Compound & Symmetry & Theory & Result \\
\hline
PbGe4 & Imm2 & PET-OMAD-S (machine-learned potential) & unit cell volume (Z = 4) 521.3 Å³ \\
Mg2Ag4SnGeSe8 & C2 & r2SCAN meta-GGA & unit cell volume 850.0 Å³; number of formula units Z 2 \\
Lu₄SnC₂Sb & #187 & HSE06 hybrid DFT & unit cell volume 164.9 Å³; number of formula units Z 1 \\
gallium antimonide GaSb & #166 & DFT (PBEsol) & volume of the conventional unit cell (hexagonal axes) 345.4 Å³; number of formula units Z 6 \\
CdIn₂SnAs₃P & #9 & DFT (PBEsol) & volume of the unit cell (Z = 4) 877.1 Å³ \\
intermetallic Sc₃Cu₃Zn₈ & #71 & r2SCAN meta-GGA & conventional cell volume 431.8 Å³; number of formula units Z 2 \\
cesium thallium iridium bromide Cs₂TlIrBr₆ & #225 & r2SCAN meta-GGA & unit cell volume 1415 Å³; number of atoms in the cell 40 \\
intermetallic MoAl & #187 & MACE-MPA-0 (machine-learned potential) & unit cell volume 31.07 Å³; number of atoms in the cell 2; volume per atom 15.53 Å³ \\